Calculated properties

When monoclinic KPt₅(CN)₁₁ (No. 5) is calculated with HSE06, on the structure from r2SCAN, of the electrons alone, at long wavelengths, the birefringence in HSE06 is 0.480 and the refractive index in HSE06 is 1.764.
In experiments on KBO2 (R-3c), the refractive index is 1.526 (hexagonal, at 589 nm, in the basal plane). We ran HSE06, on the structure from r2SCAN, of the electrons alone, at long wavelengths on rhombohedral potassium metaborate (KBO₂) (No. 167) and found that its birefringence in HSE06 is 0.102 and its refractive index in HSE06 is 1.506.
When trigonal CsAu₃S₂ (No. 164) is calculated with HSE06, on the structure from r2SCAN+rVV10, of the electrons alone, at long wavelengths, the birefringence in HSE06 is 0.360 and the refractive index in HSE06 is 2.279.
When tetragonal CaLaAlO₄ (No. 107) is calculated with HSE06, on the structure from r2SCAN, of the electrons alone, at long wavelengths, the birefringence in HSE06 is 0.018 and the refractive index in HSE06 is 1.942.
We ran HSE06, on the structure from r2SCAN, of the electrons alone, at long wavelengths on tetragonal Cs₂HgF₄ (No. 139) and found that its birefringence in HSE06 is 0.007 and its refractive index in HSE06 is 1.555.